Simulation summary

PdSi$_{2}$O$_{6}$ (P$\bar{3}$1m), temperature: 300 / Boltzmann equation in PET-MAD, on a structure that the potential relaxed and DFT didn't / mean lattice thermal conductivity at 300 K by the Boltzmann equation in a learned potential: 53.32 W/(m K) / lattice thermal conductivity in its best direction at 300 K by the Boltzmann equation in a learned potential: 53.87 W/(m K) / lattice thermal conductivity in its worst direction at 300 K by the Boltzmann equation in a learned potential: 53.05 W/(m K) / ratio of the best direction's lattice thermal conductivity to the worst's at 300 K by the Boltzmann equation in a learned potential: 1.02 / mean lattice thermal conductivity with one isotope of each element at 300 K by the Boltzmann equation in a learned potential: 55.81 W/(m K) / mean width of the phonons, as a share of their frequency, at 300 K by the Boltzmann equation in a learned potential: 0.43 %
TiAl<sub>2</sub>Sr<sub>2</sub>GeB<sub>2</sub>O<sub>12</sub> (P-3), temperature: 300 / Boltzmann equation in PET-MAD, on a structure that the potential relaxed and DFT didn't / mean lattice thermal conductivity at 300 K by the Boltzmann equation in a learned potential: 4.04 W/(m K) / lattice thermal conductivity in its best direction at 300 K by the Boltzmann equation in a learned potential: 5.30 W/(m K) / lattice thermal conductivity in its worst direction at 300 K by the Boltzmann equation in a learned potential: 1.51 W/(m K) / ratio of the best direction's lattice thermal conductivity to the worst's at 300 K by the Boltzmann equation in a learned potential: 3.50 / mean lattice thermal conductivity with one isotope of each element at 300 K by the Boltzmann equation in a learned potential: 4.09 W/(m K) / mean width of the phonons, as a share of their frequency, at 300 K by the Boltzmann equation in a learned potential: 2.19 %
magnesium fluoride (P4$_{2}$/mnm), temperature: 300 / Boltzmann equation in PET-MAD, on a structure that the potential relaxed and DFT didn't / mean lattice thermal conductivity at 300 K by the Boltzmann equation in a learned potential: 22.75 W/(m K) / lattice thermal conductivity in its best direction at 300 K by the Boltzmann equation in a learned potential: 29.86 W/(m K) / lattice thermal conductivity in its worst direction at 300 K by the Boltzmann equation in a learned potential: 19.20 W/(m K) / ratio of the best direction's lattice thermal conductivity to the worst's at 300 K by the Boltzmann equation in a learned potential: 1.56 / mean lattice thermal conductivity with one isotope of each element at 300 K by the Boltzmann equation in a learned potential: 23.10 W/(m K) / mean width of the phonons, as a share of their frequency, at 300 K by the Boltzmann equation in a learned potential: 1.10 % [measured: thermal conductivity = 14.7 W/(m K) (ceramic, 300 K, hot pressed)]
UWO$_{5}$ (P222$_{1}$), temperature: 300 / Boltzmann equation in PET-OMat, on a structure that the potential relaxed and DFT didn't (remark: without scattering by electrons or spins) / mean lattice thermal conductivity at 300 K by the Boltzmann equation in a learned potential: 5.94 W/(m K) / lattice thermal conductivity in its best direction at 300 K by the Boltzmann equation in a learned potential: 8.41 W/(m K) / lattice thermal conductivity in its worst direction at 300 K by the Boltzmann equation in a learned potential: 4.44 W/(m K) / ratio of the best direction's lattice thermal conductivity to the worst's at 300 K by the Boltzmann equation in a learned potential: 1.90 / mean lattice thermal conductivity with one isotope of each element at 300 K by the Boltzmann equation in a learned potential: 5.95 W/(m K) / lattice thermal conductivity along a at 300 K by the Boltzmann equation in a learned potential: 8.41 W/(m K)
Ca2CdVO4 (P4/mmm), temperature: 300 / Boltzmann equation in PET-OMat, on a structure that the potential relaxed and DFT didn't / mean lattice thermal conductivity at 300 K by the Boltzmann equation in a learned potential: 8.92 W/(m K) / lattice thermal conductivity in its best direction at 300 K by the Boltzmann equation in a learned potential: 9.11 W/(m K) / lattice thermal conductivity in its worst direction at 300 K by the Boltzmann equation in a learned potential: 8.82 W/(m K) / ratio of the best direction's lattice thermal conductivity to the worst's at 300 K by the Boltzmann equation in a learned potential: 1.03 / mean lattice thermal conductivity with one isotope of each element at 300 K by the Boltzmann equation in a learned potential: 9.00 W/(m K) / mean width of the phonons, as a share of their frequency, at 300 K by the Boltzmann equation in a learned potential: 5.36 %